Calculated properties

orthorhombic Rh4Sc5Si6 in Immm, No. 71 / r2SCAN / maximum ρλ over the transport axes: 60.2 ×10⁻¹⁶ Ω m²
rhombohedral RhCuS2 in R-3m, No. 166 / r2SCAN / elastic constant C11: 148 GPa / elastic constant C12: 59.8 GPa / elastic constant C13: 85.4 GPa / elastic constant C33: 296 GPa / elastic constant C44: 11.0 GPa / elastic constant C14: -1.2 GPa
trigonal WScAcO6 in P312, No. 149 / PBEsol / lowest zone-center optical phonon frequency (negative if imaginary): 85.22 cm^-1 / average ε_∞: 4.568 / long-wavelength refractive index n_∞ averaged over polarisation directions: 2.137 / Δn (n_e − n_o): -0.138
orthorhombic germanium diphosphide in Pbam, No. 55, S_P, 4g position, fractional coordinates 0.16, 0.3, 0, growth environment where the defect forms most readily / r²SCAN+rVV10 with HSE06 band edges / defect formation energy at the valence band maximum (q = +1): -0.15 eV / defect formation energy at the valence band maximum (q = -1): 2.79 eV
NaLa2NpO6 in P21/c / r²SCAN+U / saturation magnetisation μ_0M_s: 0.15 T
orthorhombic CoLuKO3 in Cmcm, No. 63 / r²SCAN+U / mean Bader effective charge Q_B of K: 0.86 e / mean Bader effective charge Q_B of Lu: 2.14 e / mean Bader effective charge Q_B of Co: 1.16 e / mean Bader effective charge Q_B of O: -1.39 e
In3GaO6 in R-3, Mg on Ga's site, site 3a at 0 0 0 / r²SCAN with HSE06 band edges / (0/-1) thermodynamic transition level above the valence band edge: 0.74 eV / (0/-1) thermodynamic transition level below the conduction band edge: 2.25 eV
tetragonal AuFe2MnN in P4/mmm, No. 123 / r2SCAN / principal component of the electric field gradient at the nitrogen site: 0.71 ×10²¹ V/m² / EFG asymmetry (N): 0.00 / N NQCC (absolute value): 0.352 MHz / frequency of the uppermost N NQR line: 0.264 MHz